vdW-DF3-opt1 predicts that tetragonal ZnIr2Zr in P4/mmm, #123 has a unit cell volume (4 atoms) of 61.40 Å³.
DFT (PBEsol) predicts that monoclinic W4TaNbCN5 in Pm, #6 has a cell volume (12 atoms) of 123.3 Å³.
BLYP predicts that monoclinic Zn2CdMgSe2S2 in C2, #5 has a cell volume V of 399.0 Å³ and a number of formula units Z of 2.
HSE06+D3(BJ) predicts that monoclinic In3TeS2 in C2/m, #12 has a unit-cell volume of 686.4 Å³ and a number of atoms in the cell of 24.
DFT (PBE) predicts that tetragonal Sn2RbPCl6 in P4/mmm, #123 has a cell volume (10 atoms) of 331.2 Å³.
BEEF-vdW gives cubic CuRuNb2 in Fm-3m, #225 a unit cell volume of 253.9 Å³ and a number of formula units Z of 4.
DFT (PBE) predicts that monoclinic LuYLa2O6 in Pm, #6 has a unit cell volume of 150.4 Å³ and a number of atoms in the cell of 10.
HSE06 hybrid DFT predicts that tetragonal AgBaAsS4 in I-4, #82 has a cell volume of 435.2 Å³ and a number of atoms in the cell of 14.
rVV10 gives monoclinic P2Se in C2/m, #12 a unit-cell volume (Z = 4) of 290.2 Å³.
r²SCAN+U gives tetragonal UK2CsF8 in I4/mmm, #139 a unit cell volume (24 atoms) of 446.6 Å³ and a volume per atom of 18.61 Å³.
PET-OMat-S (machine-learned potential) gives rhombohedral HfTiCN in R3m, #160 a volume of the unit cell (hexagonal axes, 12 atoms) of 132.7 Å³.
r2SCAN meta-GGA gives Be4WO7 in F-43m a unit cell volume (Z = 4) of 437.3 Å³ and a volume per atom of 9.110 Å³.
DFT (PBEsol) gives NbAl in Cmmm a volume of the conventional unit cell of 65.55 Å³ and a number of formula units Z of 2.
r2SCAN meta-GGA predicts that hexagonal Be5Re3Hf4 in P63/mmc, #194 has a volume of the conventional unit cell (24 atoms) of 354.5 Å³ and a volume per atom of 14.77 Å³.
r²SCAN+rVV10 gives orthorhombic gallium monoxide in Imm2, #44 a unit cell volume (8 atoms) of 120.6 Å³ and a volume per atom of 15.07 Å³.
r2SCAN meta-GGA predicts that orthorhombic Nb6Si in Cmcm, #63 has a unit-cell volume (28 atoms) of 492.5 Å³.